DFT results

We ran r2SCAN+rVV10 and r2SCAN on Mg3Se2S (space group Cc) and found that its elastic constant (C11) is 84.9 GPa, its elastic constant (C12) is 41.8 GPa, its elastic constant (C13) is 35.7 GPa, its elastic constant (C22) is 84.8 GPa, its elastic constant (C23) is 35.9 GPa and its elastic constant (C33) is 90.5 GPa.
When ordered SiSe0.5S1.5 (space group Cm) is calculated with r2SCAN+rVV10, the elastic constant (C46) is 2.7 GPa.
When lapieite (CuNiSbS3) is calculated with r²SCAN, the elastic constant (C44) is 20.7 GPa, the elastic constant (C55) is 33.5 GPa and the elastic constant (C66) is 33.5 GPa.
We ran r2SCAN+rVV10 on Ba3SrCu2 (space group C2/m) and found that its elastic constant (C46) is -1.9 GPa.
When Sr3Ga2N4 (space group C2/c) is calculated with r²SCAN, the elastic constant (C11) is 164 GPa, the elastic constant (C12) is 63.6 GPa, the elastic constant (C13) is 66.9 GPa, the elastic constant (C22) is 186 GPa, the elastic constant (C23) is 60.6 GPa and the elastic constant (C33) is 154 GPa.
We ran r2SCAN+U on Ga2VO4 (space group Imma) and found that its elastic constant (C11) is 285 GPa, its elastic constant (C12) is 112 GPa, its elastic constant (C13) is 153 GPa, its elastic constant (C22) is 351 GPa, its elastic constant (C23) is 161 GPa and its elastic constant (C33) is 322 GPa.
When Mo8Ru (space group I4/mmm) is calculated with r²SCAN, the elastic constant (C11) is 470 GPa, the elastic constant (C12) is 178 GPa, the elastic constant (C13) is 181 GPa, the elastic constant (C33) is 472 GPa, the elastic constant (C44) is 103 GPa and the elastic constant (C66) is 96.1 GPa.
When C12H8MnN2Se3Sn (space group P-1) is calculated with r2SCAN+rVV10, the elastic constant (C24) is 0.8 GPa, the elastic constant (C25) is -0.2 GPa, the elastic constant (C26) is -2.8 GPa, the elastic constant (C34) is -0.3 GPa, the elastic constant (C35) is 2.4 GPa and the elastic constant (C36) is -3.0 GPa.
We ran r²SCAN on kröhnkite-type Na2Cd(SO4)2·2H2O and found that its elastic constant (C11) is 71.8 GPa, its elastic constant (C12) is 32.2 GPa, its elastic constant (C13) is 40.3 GPa, its elastic constant (C22) is 58.9 GPa, its elastic constant (C23) is 25.0 GPa and its elastic constant (C33) is 63.0 GPa.
When YPd6Sn (space group P4/mmm) is calculated with r²SCAN, the elastic constant (C11) is 210 GPa, the elastic constant (C12) is 116 GPa, the elastic constant (C13) is 124 GPa, the elastic constant (C33) is 209 GPa, the elastic constant (C44) is 76.7 GPa and the elastic constant (C66) is 67.0 GPa.
When Mg2PtSi (space group P6_3/mmc) is calculated with r²SCAN, the elastic constant (C11) is 242 GPa, the elastic constant (C12) is 107 GPa, the elastic constant (C13) is 37.5 GPa, the elastic constant (C33) is 166 GPa and the elastic constant (C44) is 61.0 GPa.
When Ni7Rh3 (space group C2/m) is calculated with r²SCAN, the elastic constant (C44) is 141 GPa, the elastic constant (C55) is 75.8 GPa, the elastic constant (C66) is 138 GPa, the elastic constant (C15) is 28.9 GPa, the elastic constant (C25) is 4.4 GPa and the elastic constant (C35) is -28.5 GPa.
When Sr2Ru3O10 (space group P-1) is calculated with r²SCAN, the elastic constant (C11) is 193 GPa, the elastic constant (C12) is 43.0 GPa, the elastic constant (C13) is 69.8 GPa, the elastic constant (C22) is 82.2 GPa, the elastic constant (C23) is 45.1 GPa and the elastic constant (C33) is 219 GPa.
When Pb3ZrTi2O9 (space group Cm) is calculated with r²SCAN, the elastic constant (C11) is 119 GPa, the elastic constant (C12) is 66.4 GPa, the elastic constant (C13) is 65.4 GPa, the elastic constant (C22) is 250 GPa, the elastic constant (C23) is 77.7 GPa and the elastic constant (C33) is 229 GPa.
When Fr2NaTlF6 (space group Fm-3m) is calculated with r²SCAN, the elastic constant (C11) is 60.4 GPa, the elastic constant (C12) is 26.6 GPa and the elastic constant (C44) is 21.1 GPa.
When CsGa3S5 (space group P2_1/c) is calculated with r2SCAN+rVV10, the elastic constant (C46) is -1.0 GPa.
When Sr2MgBi2 (space group Cmc2_1) is calculated with r2SCAN+rVV10, the elastic constant (C11) is 75.2 GPa, the elastic constant (C12) is 24.7 GPa, the elastic constant (C13) is 22.8 GPa, the elastic constant (C22) is 56.1 GPa, the elastic constant (C23) is 21.4 GPa and the elastic constant (C33) is 31.5 GPa.
We ran r2SCAN+U on NiPdV2O8 (space group P-3m1) and found that its elastic constant (C11) is 209 GPa, its elastic constant (C12) is 128 GPa, its elastic constant (C13) is 71.6 GPa, its elastic constant (C33) is 153 GPa, its elastic constant (C44) is 34.8 GPa and its elastic constant (C14) is -0.8 GPa.
We ran r²SCAN on Eu2Cu(SO4)2(OH)4 (space group P21/c) and found that its elastic constant (C44) is 31.3 GPa, its elastic constant (C55) is 22.5 GPa, its elastic constant (C66) is 26.3 GPa, its elastic constant (C15) is 8.5 GPa, its elastic constant (C25) is 1.6 GPa and its elastic constant (C35) is -5.4 GPa.
We ran r²SCAN on Sc2Pd3Zn4 (space group C2/m) and found that its elastic constant (C46) is -17.4 GPa.
We ran r²SCAN on Sc3Mg3In2 (space group Pm) and found that its elastic constant (C11) is 130 GPa, its elastic constant (C12) is 26.2 GPa, its elastic constant (C13) is 26.4 GPa, its elastic constant (C22) is 117 GPa, its elastic constant (C23) is 35.5 GPa and its elastic constant (C33) is 111 GPa.
When AgAu4 (space group C2/m) is calculated with r²SCAN, the elastic constant (C11) is 189 GPa, the elastic constant (C12) is 113 GPa, the elastic constant (C13) is 126 GPa, the elastic constant (C22) is 183 GPa, the elastic constant (C23) is 129 GPa and the elastic constant (C33) is 176 GPa.
We ran r2SCAN+U on Sr6YCr(BO3)6 (space group R-3) and found that its elastic constant (C15) is 6.9 GPa.
When Bi2Ge2O7 (space group C2/m) is calculated with r²SCAN (remark: elastically unstable), the elastic constant (C44) is 41.6 GPa, the elastic constant (C55) is 66.3 GPa, the elastic constant (C66) is 5.2 GPa, the elastic constant (C15) is -13.2 GPa, the elastic constant (C25) is 29.1 GPa and the elastic constant (C35) is 12.8 GPa.